Computed values

Within r2SCAN+U, iron orthotitanate in P2₁ is found to have a ΔEf of -2.22 eV atom⁻¹. When Fe2TiO4 (ulvöspinel, Fd-3m) is measured, the formation enthalpy is -1497.5 kJ/mol (298 K). Within r²SCAN, V₆BaO₁₁(101̄0) surface in P6₃/mmc (BaVO₂ (out of BaVO₄) termination above O and, on the other side, 2 O (out of BaVO₄) termination above 4 V, BaVO₄ and O) is found to have an average surface energy of 1.49 J/m^2 and a mean tensile surface stress averaged over in-plane directions of 1.7 N/m. Within r²SCAN, TbBa₂O₃Cl in P4/nmm (remark: 4f levels left out) is found to have an E_hull of 0.0 meV/atom and a density of 5.93 g cm⁻³. A carbon interstitial in diamond (carbon) (in the growth that favours it most) was studied in r2SCAN with HSE06 band edges, where its formation energy ΔEf with the Fermi level at the center of the bandgap equals 12.19 eV. Mg2HgZn2Se5 in I-4m2 (at 300 K) was studied in r2SCAN+rVV10, where its wavenumber below which vibrational modes carry 50% of the heat current equals 62 cm^-1 and its wavenumber below which vibrational modes carry 90% of the heat current equals 109 cm^-1. zinc-blende SiGe in F-43m (+1% biaxial strain in the (111) plane) was studied in WC, where its strain energy per atom equals 2.531 meV/atom and its ⟨σ∥⟩ (tension positive) equals 1.871 GPa. Within r²SCAN, MgTeO₄ in Cmmm is found to have a Mg-projected mean phonon frequency of 329 cm^-1, a Te-projected mean phonon frequency of 253 cm^-1 and an O-projected mean phonon frequency of 480 cm^-1. Within r²SCAN, MoW₁₁O₃₆(0 0 1) surface in Pmmm (half a layer of O termination above O, W₂O₂, O, 2 O, WO, 2 O, O, W₂O₂, O, 2 O, WO, 2 O, O, W₂O₂, O, 2 O and WO, from the bulk band edges) is found to have a surface electron affinity χ of 6.85 eV. Within HSE, C10H8N14O10 in P-1 is found to have a computed direct band gap of 3.38 eV and a computed band gap in the presence of spin-orbit coupling of 3.37 eV. La₅CO₄ in Immm was studied in r²SCAN, where its product of resistivity and electron mean free path along the least favourable axis equals 19.4 ×10⁻¹⁶ Ω m². Within r²SCAN, RhIrZnGe in F-43m is found to have an average net Bader charge per Rh atom of -0.37 e, an average net Bader charge per Ir atom of -0.82 e, an average net Bader charge per Zn atom of 0.61 e and an average net Bader charge per Ge atom of 0.58 e. Within DFT-LDA, Zn substituting for Ni (next to 6 Co and 6 Ni) in Co3Ni3Cu4 in P3m1 (16.7% Zn) is found to have an average DOS within approximately ±0.4 eV of the Fermi level of 0.901 states/eV per atom, a spin polarisation near the Fermi level of -38.71 %, a total magnetic moment per cell of 10.64 Bohr magnetons and a largest atomic spin magnetic moment of 1.600 Bohr magnetons. Within r2SCAN with HSE06 band edges, Sc3RuC4 on InAlAs2(001) (remark: this method failed its lab check) is found to have an n-type Schottky barrier height of 0.50 eV and a p-type Schottky barrier height of 0.86 eV. Within r²SCAN, Sn₂InMg₂Sr in P3̄m1 is found to have a strontium electric field gradient (Vzz) of 0.69 ×10²¹ V/m², an asymmetry parameter η of the Sr EFG tensor of 0.00, a Sr quadrupolar coupling constant CQ (absolute value) of 5.10 MHz, a highest NQR transition frequency for Sr of 0.850 MHz, a magnesium electric field gradient (Vzz) of 0.32 ×10²¹ V/m² and an asymmetry parameter η of the Mg EFG tensor of 0.00. Within r²SCAN, AlSrSi in P6̄m2 is found to have a C11 of 141 GPa, a C12 of 46.2 GPa, a C13 of 21.7 GPa, a C33 of 76.0 GPa and a C44 of 40.0 GPa. Within r2SCAN+U, NH₄NiGa₂(PO₄)₃·2H₂O in C2/c (remark: has imaginary modes) is found to have a softest phonon mode frequency (negative if unstable) of -122 cm^-1, a phonon cutoff frequency of 3593 cm^-1 and a highest zone-center longitudinal optical phonon frequency of 3593 cm^-1. Ba2Pt4InSb3 in P-4m2 was studied in r²SCAN, where its computed band gap in the presence of spin-orbit coupling equals 0.00 eV. Within HSE, Hf on Zr's site next to N on O's site in monoclinic ZrO2 in P21/c (remark: Hf_Zr–N_O(+5) may not be converged) is found to have an association energy (positive means attraction) for (Hf_{Zr}-N_{O})[5+] from Hf_{Zr}[0] + N_{O}[5+] of 0.02 eV. Within LAK, RuCuIn in P4/nmm is found to have an average DOS within approximately ±0.2 eV of the Fermi level of 0.582 states/eV per atom. Zn₃Sr₂ in Cmce was studied in r²SCAN, where its density of states at the Fermi level equals 0.54 per eV per atom. Within r2SCAN + spin-orbit coupling, free holes in AgTbSe₂ in I4₁md (remark: The undoped crystal's own electrons and holes change the coefficient by 10 μV/K or more up to 10¹⁸ per cm³ at 900 K, and the second set's often at heavier doping and lower temperature too. Those values hang on the gap, and on giving electrons and holes the same relaxation time. r2SCAN usually makes a gap too narrow. In the DFT code and without spin-orbit coupling, HSE06 gives these bands a gap of 1.43 eV) is found to have a Seebeck coefficient (1e+18 cm⁻³ doping, 900 K) of 627 μV/K, a Seebeck coefficient (1e+19 cm⁻³ doping, 900 K) of 476 μV/K, a Seebeck coefficient (1e+20 cm⁻³ doping, 900 K) of 279 μV/K and a Seebeck coefficient (1e+21 cm⁻³ doping, 900 K) of 92 μV/K. InCuCoSc(1 1 0) surface in F4̄3m (6.6 Å film) was studied in r²SCAN, where its magnetic moment per atom equals 0.24 μB/atom. a NdCd(110)/MnTiO₃(011̄2) stack was studied in r2SCAN+rVV10 (remark: this method failed a lab check: work of separation), where its work of separation W_sep equals 1.58 J/m^2. Within DFT-LDA, Sn₂Sb₂Te₅ in P3̄m1 is found to have a lowest ω_opt(Γ) (< 0 if imaginary) of 31.77 cm^-1. Within r²SCAN, GdV in P21/c (remark: the magnetic order is undecided) is found to have a maximum atomic magnetic moment μ_max of 7.70 Bohr magnetons, a net magnetization of 1.69 T and an absolute value of the spin polarization at EF of 12 %. A substitutional potassium impurity at the barium site in In₂BaO₄ in P2₁/c (site 4e at 0.08 0.24 0.44) was studied in r2SCAN with HSE06 band edges, where its FWHM at 300 K of the luminescence from electron capture by a centre of charge 0 equals 0.58 eV. Within r2SCAN+rVV10, HfAg₂RbBr₈ in P1̄ is found to have a computed band gap Eg of 0.00 eV. C₁₆H₁₈O₈Zn in C2 was studied in r2SCAN+rVV10, where its E_hull equals 170 meV/atom, its E_coh per atom equals 4.87 eV atom⁻¹ and its density equals 1.77 g cm⁻³. α-zinc molybdate was studied in HSE, where its static dielectric constant ε0 equals 9.1. As measured, it has a static permittivity of 8.67 (ceramic, microwave frequency). Hf₆Ge in C2/m was studied in r²SCAN, where its density equals 12.93 g cm⁻³, its energy above the convex hull of competing phases equals 52 meV/atom, its E_coh per atom equals 6.26 eV atom⁻¹ and its DOS at the Fermi level equals 0.61 per eV per atom. Within r2SCAN + spin-orbit coupling, α-YSF in P4/nmm is found to have an intrinsic carrier concentration ni at T = 900 K of 1.8e+15 cm⁻³. GaZnSr in P6₃/mmc was studied in AM05, where its average volume per atom equals 24.2 Å3/atom.